DFT results

Task: estimate the r2SCAN+D4 result for monoclinic Dy$_2$ScAlTeSe$_5$ [Cm, #8].
Answer: shear modulus 38 GPa and Young's modulus 96 GPa

Q: What does r2SCAN+U give for monoclinic FeScF$_5$ [C2/c, #15]?
A: The shear modulus is 36 GPa and the Young's modulus is 96 GPa.

Q: What does r2SCAN+rVV10 give for monoclinic YSbS$_3$ [P2$_1$/m, #11]?
A: The shear modulus is 32.5 GPa, the Young's modulus is 83.2 GPa, the Poisson's ratio is 0.28, the crystal density is 4.44 g/cm^3, the bulk modulus (K) is 62.0 GPa and the universal elastic anisotropy index is 0.26.

Task: estimate the r²SCAN result for triclinic Ag$_5$Au$_3$S$_4$ [P1, #1].
Answer: shear modulus 9.0 GPa, Young's modulus 25.6 GPa, Poisson's ratio 0.42, crystal density 8.30 g/cm^3, bulk modulus (K) 44.6 GPa and universal elastic anisotropy index 4.6

Task: estimate the r2SCAN+U result for rhombohedral BiCr$_3$(BO$_3$)$_4$ [R32, #155].
Answer: shear modulus 79.2 GPa, Young's modulus 209 GPa, Poisson's ratio 0.32, crystal density 5.05 g/cm^3, bulk modulus (K) 179 GPa and universal elastic anisotropy index 1.2

Task: estimate the r2SCAN+rVV10 result for W3SeS5 [Cmc21].
Answer: shear modulus 42 GPa and Young's modulus 101 GPa

Q: What does r²SCAN give for AgAl11O17 [Ama2]?
A: The shear modulus is 66.4 GPa, the Young's modulus is 175 GPa, the Poisson's ratio is 0.32, the crystal density is 3.67 g/cm^3, the bulk modulus (K) is 161 GPa and the universal elastic anisotropy index is 2.4.

Task: estimate the r2SCAN+rVV10 result for triclinic FeS$_6$F$_2$ [P$\bar{1}$, #2].
Answer: shear modulus 13.4 GPa, Young's modulus 33.6 GPa, Poisson's ratio 0.26, crystal density 2.86 g/cm^3, bulk modulus (K) 21.2 GPa and universal elastic anisotropy index 2.8